formula; method; highest AO figure of merit for longitudinal acoustic waves [10⁻¹⁵ s³/kg]; max. Brillouin FOM (n⁷p²/ρv) [10⁻⁹ m² s/kg]; pressure derivative of the average refractive index (dn/dP) [10⁻³ per GPa]; max. stress optical coefficient (SOC) [per TPa]
eulytite (Bi4Si3O12); r2SCAN+rVV10; 2.97; 128.6; 7.47; 3.41